When the In₀.₈₁₂₅Ga₀.₁₈₇₅As₀.₉₃₇₅Sb₀.₀₆₂₅/In₀.₆₈₇₅Al₀.₂₅Ga₀.₀₆₂₅As interface, strained to InP (001) is calculated with HSE06+SOC, the conduction-band offset (In₀.₆₈₇₅Al₀.₂₅Ga₀.₀₆₂₅As minus In₀.₈₁₂₅Ga₀.₁₈₇₅As₀.₉₃₇₅Sb₀.₀₆₂₅) is 0.306 eV, the valence-band offset (In₀.₈₁₂₅Ga₀.₁₈₇₅As₀.₉₃₇₅Sb₀.₀₆₂₅ minus In₀.₆₈₇₅Al₀.₂₅Ga₀.₀₆₂₅As) is 0.262 eV, the theoretical energy gap of In₀.₈₁₂₅Ga₀.₁₈₇₅As₀.₉₃₇₅Sb₀.₀₆₂₅ is 0.343 eV and the theoretical energy gap of In₀.₆₈₇₅Al₀.₂₅Ga₀.₀₆₂₅As is 0.911 eV.
When SrGaNbO₅ (space group C2/c, No. 15) is calculated with r²SCAN shifted to the HSE06 gap, the photon energy at which the direct absorption coefficient reaches 1 μm⁻¹ is 4.89 eV, the theoretical E_onset − Eg is 0.34 eV, the photon energy at which the direct absorption coefficient reaches 10 μm⁻¹ is 5.25 eV, the α_direct at λ = 589 nm is 0.00 per μm and the η_max of an ideal 0.5 μm thick solar cell (direct transitions only) is 0.0 %.
When CrPaTiO₆ (space group P3̄1c, No. 163) is calculated with r²SCAN+U, the net magnetization is 0.33 μB/atom.
We ran r2SCAN on Sr₄Au₂O (space group I4/mmm, No. 139) and found that its wavelength of the dip in R(λ) is 400 nm and its R at the reflectance dip is 7 %.
When the (210) surface of PdSb2 (space group Pa-3) is calculated with r2SCAN, the surface formation energy is 0.81 J/m².
We ran r2SCAN on Sr₂H₃I(101̄0) (space group P3̄m1, No. 164) (terminated by a half layer of HI, with SrH beneath, from the bulk band edges) and found that its valence band maximum below the vacuum level is 4.59 eV.
When F on Se's site in MgCdSe2 (space group R3m) (site 3a at 0 0 0.37, in the growth that favours it most) is calculated with r²SCAN+rVV10 with HSE06 band edges, the defect formation energy at the valence band maximum (q = +1) is 0.33 eV and the defect formation energy at the valence band maximum (q = -1) is 4.19 eV.
We ran r2SCAN on Mg₂Pd₂Zn₁₅ (space group R3̄m, No. 166) and found that its PDOS(EF) of palladium 4d orbitals per eV per atom of Pd is 0.12 and its PDOS(EF) of zinc 3d orbitals per eV per atom of Zn is 0.006.
We ran HSE06 on C17H26N2O9 (space group P1) and found that its theoretical band-gap energy is 5.85 eV.
When PuSn2I6 (space group C2/m) is calculated with r²SCAN+rVV10, the principal component of the electric field gradient at the tin site is -1.53 ×10²¹ V/m² and the asymmetry parameter of the electric field gradient at Sn is 0.55.
When solid hydrogen peroxide (HO) (space group P41212) (at 4 GPa) is calculated with MACE-MPA-0+D3(BJ) (machine-learned potential), the softest optical mode frequency at q = 0 (negative if unstable) is 82.18 cm-1.
We ran r2SCAN on CrAu₃ (space group Pm3̄m, No. 221) (-2% (001) biaxial strain) and found that its mean density of states in a window of roughly ±0.2 eV centred on EF is 0.320 states/eV per atom, its average vF is 6.855 10⁵ m/s, its spin polarization ratio near the Fermi energy is -8.50 %, its maximum spin magnetic moment on a single atom is 4.040 μB, its orbital magnetic moment of the most magnetic element is -0.026 μB and its half-trace of the in-plane stress tensor (compression negative) is -2.279 GPa.
When SrCaI₄ (space group P2/m, No. 10) is calculated with HISS+SOC, the theoretical smallest direct gap is 4.798 eV.
We ran r2SCAN on La₂Ta₂O₅Se₂ (space group I4/mmm, No. 139) and found that its magnetization is 0.069 T and its P(EF) is -6 %.
We ran r2SCAN on the (001) surface of CdTi2O5 (space group Cmcm) and found that its surface formation energy is 0.97 J/m².
We ran r2SCAN on Y4Pd3Ga (space group Pmm2) and found that its PDOS(EF) of yttrium 4d orbitals per eV per atom of Y is 0.81, its PDOS(EF) of palladium 4d orbitals per eV per atom of Pd is 0.094, its PDOS(EF) of gallium 4s orbitals per eV per atom of Ga is 0.022 and its PDOS(EF) of gallium 4p orbitals per eV per atom of Ga is 0.54.